Simulation summary

According to DFT (r2SCAN), monoclinic Mn3FeSi2O8 (space group P21, monoclinic) (remark: another spin order may be lower) has a magnetic moment of 0.99 μB/formula unit.
According to r2SCAN+rVV10, cubic ThWN3 (space group Pm-3m, cubic) has a magnetic moment of 0.00 μB/formula unit.
At the DFT (PBE) level, LaMnAl4 (space group Pmma) (remark: other calculations of this phase find no net moment) shows a magnetic moment of 1.67 μB/formula unit.
At the DFT (r2SCAN) level, rhombohedral Zr4Mn3Fe3Ni2 (space group R-3m, rhombohedral) (remark: the magnetic order is undecided) shows a magnetic moment of 13.63 μB/formula unit.
According to r2SCAN+U, triclinic KAg23Ni7InF48 (space group P-1, triclinic) (remark: the magnetic order is undecided) has a magnetic moment of 7.00 μB/formula unit.
According to DFT (PBE), orthorhombic RbScBrCl2 (space group Cmcm, orthorhombic) has a magnetic moment of 0.19 μB/formula unit.
At the DFT (r2SCAN) level, Cs3SbO4 (space group Pnma) shows a magnetic moment of 0.00 μB/formula unit.
At the r2SCAN+rVV10 level, Mo2C8O2NCl4 (space group Amm2) (remark: the magnetic order is undecided) shows a magnetic moment of 0.28 μB/formula unit.
According to r2SCAN+rVV10, La2SnSe (space group R-3m) has a magnetic moment of 0.00 μB/formula unit.
According to DFT (PBEsol), tetragonal Fe2B has a magnetic moment of 3.26 μB/formula unit.
At the r2SCAN+U level, tetragonal CoSO4 (space group I-4, tetragonal) shows a magnetic moment of 0.00 μB/formula unit.
According to r2SCAN+U, orthorhombic ScMoO4 (space group Pbcn, orthorhombic) has a magnetic moment of 0.00 μB/formula unit.
At the DFT (r2SCAN) level, NaLaMg4P4 (space group P2/c) shows a magnetic moment of 0.00 μB/formula unit.
According to DFT (r2SCAN), orthorhombic LaY3In4 (space group Pmma, orthorhombic) has a magnetic moment of 0.28 μB/formula unit.
According to r2SCAN+U, LiMnSi2O6 (space group C2/c) has a magnetic moment of 0.00 μB/formula unit.
According to r2SCAN+rVV10, monoclinic CeAu2Cl6 (space group C2/c, monoclinic) has a magnetic moment of 0.12 μB/formula unit.
At the DFT (r2SCAN) level, monoclinic Na4FeU3N8 (space group C2/m, monoclinic) shows a magnetic moment of 0.00 μB/formula unit.
At the TM level, monoclinic CrGa (space group P21, monoclinic) shows a magnetic moment of 0.00 μB/formula unit.
At the hybrid DFT (HSE06) level, Sm3YRh4 (space group Im-3m) (remark: another spin order may be lower) shows a magnetic moment of 17.14 μB/formula unit.
At the DFT (r2SCAN) level, NaSr7Ru2O12 (space group R32) shows a magnetic moment of 0.00 μB/formula unit.
At the optB86b-vdW level, rhombohedral ScInS2 (space group R-3m, rhombohedral) shows a magnetic moment of 0.00 μB/formula unit.
According to vdW-DF-C09, L21 TiCo2Sn (remark: doubtful: the smearing may have much effect on the result) has a magnetic moment of 1.69 μB/formula unit.
At the DFT (PBEsol) level, rhombohedral IrNi2AgO6 (space group R3, rhombohedral) shows a magnetic moment of 1.03 μB/formula unit.
According to DFT (r2SCAN), La3Mg4Si4 (space group Immm) (remark: the magnetic order is undecided) has a magnetic moment of 0.36 μB/formula unit.